Within r2SCAN meta-GGA, NaEuMo2O8 (I-4) is found to have a μ_0M of 0.45 T.
Within r2SCAN meta-GGA, Na3La9O3(BO3)8 (P-62m) is found to have a Na phonon band center of 166 cm^-1, a La phonon band center of 139 cm^-1, a B phonon band center of 898 cm^-1 and an O phonon band center of 443 cm^-1.
Within r2SCAN+rVV10, C20H28CuN10O8 (P-1) is found to have a C45 of -1.1 GPa, a C46 of -1.9 GPa and a C56 of -1.4 GPa.
Sm3MnGaS7 (P63) (at 600 K) was studied in r2SCAN meta-GGA, where its κ_lat equals 1.0 W/m-K, its isotopically pure lattice thermal conductivity equals 1.0 W/m-K, its lattice thermal conductivity at a grain size of 100 nm equals 0.84 W/m-K, its phonon thermal diffusivity equals 0.54 mm²/s, its C_V equals 1.87 MJ/(m³ K) and its specific-heat-weighted anharmonic phonon linewidth in percent of frequency equals 5.3.
Within r2SCAN meta-GGA, Sc2ZrNbN4 (P2/m) is found to have a resistivity–mean free path product along the worst axis of 14.1 ×10⁻¹⁶ Ω m².
RuPtAl2 (Fm-3m) was studied in r2SCAN meta-GGA, where its Ru 4d contribution to N(E_F) in states per eV per Ru atom equals 0.53, its Pt 5d contribution to N(E_F) in states per eV per Pt atom equals 0.21 and its Al 3p contribution to N(E_F) in states per eV per Al atom equals 0.10.
Rb2Ag2ThTe4 (C2/m) was studied in r2SCAN+rVV10, where its enthalpy of formation equals -1.06 eV per atom.
Within r2SCAN meta-GGA, Cu3Ag (C2/m) is found to have a perceptual lightness L* of 86, a CIELAB a* of 1, a CIELAB b* of 10 and a CIELAB chroma of 10.
Within r2SCAN+rVV10, TlMnPuS3 (P21/m) is found to have a valence-band separation E_v1 − E_v2 within the VBM spin channel of 0.24 eV.
Within HSE06 hybrid DFT, SrSnS3 (Cmcm) is found to have a computed E_g of 1.08 eV.
Au2S (Pn-3m) was studied in r2SCAN meta-GGA, where its effective LO phonon energy ħω_LO equals 12 meV.
A-site-ordered perovskite PrCu3Fe4O12 was studied in r2SCAN+U, where its Pr root mean square displacement (1D RMSD) at 0 K equals 0.031 angstrom, its Cu root mean square displacement (1D RMSD) at 0 K equals 0.036 angstrom, its Fe root mean square displacement (1D RMSD) at 0 K equals 0.038 angstrom and its O root mean square displacement (1D RMSD) at 0 K equals 0.053 angstrom.
Fe3AlSi2 (P6/mmm) was studied in r2SCAN meta-GGA, where its ρ equals 5.15 g cm⁻³, its ΔE vs. competing phases equals 84 meV per atom, its cohesive energy of the solid equals 4.69 eV per atom and its total density of states (TDOS) at E_F equals 0.28 per eV per atom.
A copper-on-mercury antisite in CuHg2AlSe4 (I-4) (site 2b at 0 0 0.5, in the growth that favours it most) was studied in r2SCAN+rVV10 with HSE06 band edges, where its energy of defect formation with the Fermi level at the gap centre equals 0.27 eV.
The iron interstitial in C-type Dy2O3 was studied in HSE06 hybrid DFT (remark: 4f levels left out), where its triple donor level (3+/2+) above E_v equals 1.36 eV, its triple donor level (3+/2+) below E_c equals 4.13 eV, its double donor level (2+/+) above E_v equals 3.08 eV, its double donor level (2+/+) below E_c equals 2.40 eV, its donor level (+/0) above E_v equals 4.97 eV and its donor level (+/0) below E_c equals 0.52 eV.
SrLa4Se5 (I4/mmm) was studied in r2SCAN+rVV10 (remark: metallic, and in good metals electrons carry most of the heat), where its B/G equals 1.99, its longitudinal speed of sound equals 4.36 km s⁻¹, its shear sound velocity equals 2.39 km s⁻¹, its mean acoustic wave velocity equals 2.67 km s⁻¹, its Debye temperature equals 260 K and its glass limit of κ_lat equals 0.55 W/m-K.
Within r2SCAN meta-GGA, Ca7MgZn2 (I4/mmm) is found to have an average QTAIM charge of Ca of 1.14 e, an average QTAIM charge of Mg of -2.39 e and an average QTAIM charge of Zn of -2.81 e.
K2Ca3Si3O10 (C2/c) was studied in r2SCAN meta-GGA, where its mean K on-site force constant equals 63 N/m, its mean Ca on-site force constant equals 125 N/m, its mean Si on-site force constant equals 744 N/m and its mean O on-site force constant equals 286 N/m.
Nb4VSn2 (R-3m) was studied in r2SCAN with spin–orbit coupling, where its orbital moment μ_L of V for spins parallel to the c axis equals -0.018 Bohr magnetons and its V orbital moment for magnetization along the a axis equals -0.036 Bohr magnetons.
Within r2SCAN meta-GGA, ZrSnPt2S8 (C2/m) (on the lattice of TiSnPt2S8) is found to have an average nearest-neighbor distance of 2.430 angstrom and an avg. NN distance at the Zr site (6 neighbors) of 2.557 angstrom.
Within r2SCAN meta-GGA, Sr9Te2SeC9 (P-62m) (on the lattice of Ca9Te2SeC9) is found to have a directionally averaged hole effective mass (harmonic mean) of 0.471 m_0.
Within r2SCAN with spin–orbit coupling, holes in the valence band of Sr2AgBi (Fm-3m) (remark: The undoped crystal's own electrons and holes change the coefficient by 10 μV/K or more up to 10¹⁹ per cm³ at 300 K, up to 10²⁰ at 600 K and up to 10²⁰ at 900 K, and the second set's often at heavier doping and lower temperature too. Those values, of which some even have their sign reversed, hang on the gap, and on giving electrons and holes the same relaxation time. r2SCAN usually makes a gap too narrow. HSE06 gives these bands a gap of 0.04 eV) is found to have an absolute Seebeck coefficient S(T = 300 K) at doping level N = 1e+18 cm⁻³ of 12 uV/K, an absolute Seebeck coefficient S(T = 300 K) at doping level N = 1e+19 cm⁻³ of 123 uV/K, an absolute Seebeck coefficient S(T = 300 K) at doping level N = 1e+20 cm⁻³ of 71 uV/K and an absolute Seebeck coefficient S(T = 300 K) at doping level N = 1e+21 cm⁻³ of 38 uV/K.
Within r2SCAN meta-GGA, BiSO (I4/mmm) is found to have a min. optical phonon freq. at Γ (imag. as negative) of 57.11 cm^-1.
Within r2SCAN with HSE06 band edges, the crystalline Ta3WN4/amorphous HfO2 interface (remark: a learned potential made the glass; doubtful) is found to have a hole Schottky barrier of 3.461 eV.